r²SCAN+rVV10 predicts that CsGeIBr<sub>2</sub> (Amm2, No. 38) has an average volume per atom of 37.3 Å3/atom.

r²SCAN+rVV10 gives BiCuHgS<sub>3</sub> (Pc, No. 7) an E<sub>form</sub> of -0.29 eV per atom.

DFT-r2SCAN gives Ca<sub>3</sub>Cd<sub>3</sub>H<sub>2</sub> (P4mm, No. 99) a calculated band gap of 0.00 eV.

DFT-PBEsol gives Rb<sub>2</sub>ClI (P4/mmm, No. 123) a calculated minimum direct energy gap of 3.525 eV.